Formula  Space group  Case  Theory  Remark  Result
MgCd2S3  Cmc21  (310) surface, ending in MgCd2S3 over MgCd2S3  r2SCAN  -  position of filled surface states above the valence band edge 0.25 eV; half the trace of the surface stress tensor (tensile positive) -0.1 N/m
orthorhombic HfPdSi  Pnma  electrons as charge carriers  r2SCAN with spin–orbit coupling  The undoped crystal's own electrons and holes change the coefficient by 10 μV/K or more up to 10²⁰ per cm³ at 300 K, up to 10²⁰ at 600 K and up to 10²¹ at 900 K, and the second set's often at heavier doping and lower temperature too. Those values hang on the overlap, and on giving electrons and holes the same relaxation time. HSE06 gives these bands no gap  thermopower at 300 K for a doping level of 1e+18 cm⁻³ -1 μV/K; thermopower at 300 K for a doping level of 1e+19 cm⁻³ -3 μV/K; thermopower at 300 K for a doping level of 1e+20 cm⁻³ -19 μV/K; thermopower at 300 K for a doping level of 1e+21 cm⁻³ -38 μV/K